Calculated properties

Q: What does r2SCAN meta-GGA give for Hf3RhIr2Al3 (space group P-62m, No. 189)?
A: The CIELAB lightness L* is 76, the CIELAB a* is 1, the CIELAB b* is -6 and the CIE 1976 a,b chroma is 6.

Task: estimate the r2SCAN meta-GGA result for NiPtCu6 (space group P4/mmm, No. 123).
Answer: CIELAB lightness L* 83, CIELAB a* 1, CIELAB b* 2 and CIE 1976 a,b chroma 2